Calculated properties

r2SCAN+U+rVV10 gives Cl7 Mn2 Rb3 (I4/mmm) a shear modulus of elasticity of 12.8 GPa, a Young's modulus of 33.4 GPa, a Poisson's coefficient ν of 0.31, a ρ of 3.10 g cm⁻³, a bulk modulus of 29.0 GPa and an A^U of 0.88. In experiments on it, the density is 3.01 g/cm³ (Sr3Ti2O7 type, immersion).